Computed values

- MgCd2ZnSSe3 (Pm): HSE06 hybrid DFT lowest ω_opt(Γ) (< 0 if imaginary) 37.04 1/cm
- Ba2Cu2STeSe (Cm), -1% biaxial strain in the (001) plane: HSE06 hybrid DFT lowest ω_opt(Γ) (< 0 if imaginary) 57.95 1/cm
- WRu2Ir (No. 123): DFT (PBEsol) lowest ω_opt(Γ) (< 0 if imaginary) 98.07 1/cm, e-ph resistivity at 300 K (I ∥ ab) 10.38 μΩ cm, phonon resistivity ρph parallel to c at T = 300 K 10.69 μΩ cm, electron-phonon mass enhancement parameter λ 0.409, electron MFP at 300 K 8.579 nm
- InAl3PSb3 (R3m): SevenNet-0 (machine-learned potential) lowest ω_opt(Γ) (< 0 if imaginary) 34.87 1/cm
- RbCrSe2 (R3m): DFT (PBEsol) lowest ω_opt(Γ) (< 0 if imaginary) 48.63 1/cm
- SrZnS2O8 (P-3m1): DFT (PBEsol) lowest ω_opt(Γ) (< 0 if imaginary) -86.09 1/cm
- AlB2-type hafnium diboride, under biaxial strain of +1.5% in the (10-10) plane: r2SCAN meta-GGA lowest ω_opt(Γ) (< 0 if imaginary) 420.1 1/cm
- SrHOI (No. 186), under biaxial strain of -3% in the (0001) plane: DFT (PBEsol) lowest ω_opt(Γ) (< 0 if imaginary) 28.73 1/cm, relative permittivity εr (electronic contribution, averaged over directions) 3.746, isotropically averaged refractive index n(λ → ∞) 1.935, linear birefringence (e-ray index minus o-ray index) -0.029
- Zr2PdCu (No. 123): r2SCAN meta-GGA lowest ω_opt(Γ) (< 0 if imaginary) 68.18 1/cm
- Nb2PtAl3 (No. 65), under biaxial strain of +2% in the (001) plane: PET-OMAD-S (machine-learned potential) lowest ω_opt(Γ) (< 0 if imaginary) 90.41 1/cm
- Pb2AsI (No. 160): MACE-MPA-0 (machine-learned potential) lowest ω_opt(Γ) (< 0 if imaginary) 41.83 1/cm
- MgNiCuZn (No. 216), at p = 7.5 GPa: PET-OMat-S (machine-learned potential) lowest ω_opt(Γ) (< 0 if imaginary) 152.7 1/cm
- AlCl2I (C2/m), on the lattice of GaCl2I: MACE-MPA-0+D3(BJ) (machine-learned potential) lowest ω_opt(Γ) (< 0 if imaginary) 40.53 1/cm
- KCuH3 (No. 139): vdW-DF2 lowest ω_opt(Γ) (< 0 if imaginary) 85.57 1/cm
- LiBeN (No. 194): DFT (PBEsol) lowest ω_opt(Γ) (< 0 if imaginary) 206.6 1/cm
- HgMn3STe3 (No. 38), at the lattice parameters of HgZn3STe3: r2SCAN meta-GGA lowest ω_opt(Γ) (< 0 if imaginary) 12.92 1/cm